DFT results

monoclinic Na$_2$ZnTiO$_4$ (space group #13) by r²SCAN => magnetic moment 0.0 μB per atom
rhombohedral Hg$_6$(B$_3$O$_6$)(AsO$_4$) (space group #146) by PBEsol => magnetic moment 0.0 μB per atom
cubic ScNiOsH$_6$ (space group #216) by r²SCAN => magnetic moment 0.0 μB per atom
Sr$_2$CrWO$_6$ double perovskite (space group #87) by r2SCAN+U+rVV10 => magnetic moment 0.0 μB per atom